At the MS0 level, Be3Hg2ZnTe6 (space group P3m1, trigonal) shows a mean electron effective mass of 0.10 m_e.

At the r²SCAN+rVV10 with HSE06 band edges level, a Mg_In center in Li2In2SiSe6 (space group Cc, monoclinic) (crystallographic site 4a located at 0.02, 0.4, 0.31) shows a transition level above valence band (0/-1) of 0.62 eV and a transition level below conduction band (0/-1) of 1.84 eV.